{"formula": "C16H13CuIN2P", "sg": "P-1", "xc": "HSE", "theoretical least direct gap [eV]": 3.11, "theoretical band gap with spin-orbit coupling [eV]": 3.01, "theoretical least direct gap with spin-orbit coupling [eV]": 3.01}
{"formula": "PdNa2S2", "sg": "Immm", "xc": "HSE", "theoretical least direct gap [eV]": 2.35, "theoretical band gap with spin-orbit coupling [eV]": 1.63}